{"formula": "Sc5Cu3", "sg": "No. 123", "xc": "DFT-r2SCAN", "electron population outside the atomic regions per formula unit": 0.12}
{"formula": "Zr6ON2", "sg": "Pnnm", "xc": "DFT-r2SCAN", "electron population outside the atomic regions per formula unit": 0.20}